With DFT-PBE, we obtain for orthorhombic Co$_{2}$PtPd$_{2}$Ni$_{3}$ (Pmm2) (remark: another spin order may be lower) a total magnetic moment per formula unit of 7.10 μB.